Simulation summary

Calculations on FKO<sub>4</sub>SiTi in Pna2<sub>1</sub> with r2SCAN yield a unit-cell volume (64 atoms) of 892.8 Å³ and a volume per atom of 13.95 Å³. With r2SCAN, we obtain for Ti3AlC2 in P63/mmc a unit-cell volume (Z = 2) of 152.0 Å³. Calculations on ordered Al<sub>0.5</sub>Ga<sub>0.5</sub>P in P-4m2 with SCAN yield a unit-cell volume of 81.96 Å³ and a number of atoms in the cell of 4. With PBE, we obtain for C in Fd-3m a unit-cell volume (8 atoms) of 45.42 Å³ and a volume per atom of 5.678 Å³.